Computed values

Crystal, Symmetry, Method, Remark, Result
Mo3C2, Pnnm, r2SCAN, -, unit cell volume (Z = 4) 231.4 Å³
Pb3Zn2Se5, R3m, r²SCAN+rVV10+SOC, -, unit-cell volume (hexagonal axes) 812.6 Å³; number of formula units Z 3
Pb4MnSe2Te3, I4mm, MACE-MPA-0 (machine-learned potential), not the ground state, unit cell volume 628.7 Å³; number of formula units Z 2
Nb4Pt, I4/m, PBEsol, -, unit cell volume (Z = 2) 169.7 Å³
Rh5CoAl6, Cmmm, PBE, -, volume of the unit cell (24 atoms) 317.6 Å³
Sn3Si, P-4m2, SevenNet-0 (machine-learned potential), -, volume of the conventional unit cell 126.9 Å³; number of formula units Z 1
MgZn3S3Se, P3m1, r2SCAN, -, unit-cell volume 168.7 Å³; number of formula units Z 1
Heusler MnNi2Sn, -, PBEsol, -, unit cell volume (Z = 4) 211.9 Å³; volume per atom 13.25 Å³